Computed values

- ordered W0.5Mo0.5Ge0.5Si0.5 (P3m1): GGA-PBEsol crystal density 10.48 g/cm3, mean nearest-neighbour distance 2.507 angstrom, unit cell dimension a 3.130 angstrom, unit-cell edge length c 7.104 angstrom, average of the 6 shortest interatomic distances from the Ge site 2.575 angstrom
- DyPtSn (P-62m): GGA-PBE (remark: 4f moments left out) net magnetization 0.00 Bohr magnetons per atom